Simulation summary

Calculations on AlNb (P213) with PBEsol+DMFT yield an electronic heat capacity coefficient γ of 4.494 mJ/(mol K²). Calculations on NiPt8 (I4/mmm) with PBEsol+DMFT yield an electronic heat capacity coefficient γ of 50.796 mJ/(mol K²). Calculations on Ba2CoFeMn2P4 (C222) (pressure: 6 GPa) with PBEsol+DMFT yield an electronic heat capacity coefficient γ of 21.49 mJ/(mol K²). Calculations on Al3Cr4 (I4/mmm) with PBEsol+DMFT yield an electronic heat capacity coefficient γ of 32.046 mJ/(mol K²). With PBEsol+DMFT, we obtain for NiTl6 (P4/mmm) an electronic heat capacity coefficient γ of 12.369 mJ/(mol K²). Calculations on Fe3NiSi4 (R3) with PBEsol+DMFT yield an electronic heat capacity coefficient γ of 35.072 mJ/(mol K²). With PBEsol+DMFT, we obtain for K2Ni4Te3Se (Amm2) an electronic heat capacity coefficient γ of 33.02 mJ/(mol K²). With PBEsol+DMFT, we obtain for N5Ta2VZr2 (P-6m2) (in the unit cell of Ta2Nb2VN5) an electronic heat capacity coefficient γ of 10.05 mJ/(mol K²). Calculations on L10 NiPd (P4/mmm) with PBEsol+DMFT yield an electronic heat capacity coefficient γ of 33.40 mJ/(mol K²). With PBEsol+DMFT, we obtain for Au2Pd6V (C2/m) an electronic heat capacity coefficient γ of 37.764 mJ/(mol K²). With PBEsol+DMFT, we obtain for HfNbS6Sn (P312) an electronic heat capacity coefficient γ of 5.238 mJ/(mol K²). With PBEsol+DMFT, we obtain for CCo4Ni2Zn2 (P4/mmm) an electronic heat capacity coefficient γ of 111.06 mJ/(mol K²). With PBEsol+DMFT, we obtain for AuCd2Co2RhTa2 (P-4m2) ((1,1) superlattice) an electronic heat capacity coefficient γ of 22.760 mJ/(mol K²). With PBEsol+DMFT, we obtain for a (100) film of Nb3W4Mo4 (about 14 Å thick (on the ordered crystal's own axes), with Al for the outermost W) an electronic heat capacity coefficient γ of 19.81 mJ/(mol K²). Calculations on LaPbRuSi (P21/m) (+1% [010] uniaxial strain) with PBEsol+DMFT yield an electronic heat capacity coefficient γ of 3.896 mJ/(mol K²). With PBEsol+DMFT, we obtain for GeNi2Si3 (Pn-3m) an electronic heat capacity coefficient γ of 4.200 mJ/(mol K²). With PBEsol+DMFT, we obtain for MoW (Cmmm) an electronic heat capacity coefficient γ of 2.506 mJ/(mol K²). Calculations on PdPt2Sb2 (R-3m) (-2% [11-20] uniaxial strain) with PBEsol+DMFT yield an electronic heat capacity coefficient γ of 4.245 mJ/(mol K²). Calculations on SeV2 (P4/nmm) (+0.8% [001] uniaxial strain) with PBEsol+DMFT yield an electronic heat capacity coefficient γ of 8.052 mJ/(mol K²). With PBEsol+DMFT, we obtain for N5TiV2Zr2 (R3m) (-1.5% [0001] uniaxial strain) an electronic heat capacity coefficient γ of 42.52 mJ/(mol K²). With PBEsol+DMFT, we obtain for TiCoCuZn (F-43m) an electronic heat capacity coefficient γ of 15.560 mJ/(mol K²). Calculations on CrHf2Mn3 (R-3m) ((10-10) plane strained biaxially by +1.2%) with PBEsol+DMFT yield an electronic heat capacity coefficient γ of 37.146 mJ/(mol K²). Calculations on B8HfV3 (P6/mmm) with PBEsol+DMFT yield an electronic heat capacity coefficient γ of 11.23 mJ/(mol K²). Calculations on Sn2MoSe2Te4 (P3m1) with PBEsol+DMFT yield an electronic heat capacity coefficient γ of 8.883 mJ/(mol K²).